crystal  space group  theory  spin Hall conductivity (HSE06) [ħ/e S/cm]  HSE06 spin Hall conductivity with spin polarization parallel to the spin current [ħ/e S/cm]
ZrNbC2  R-3m  HSE06, intrinsic part, bands filled at 300 K  -199  62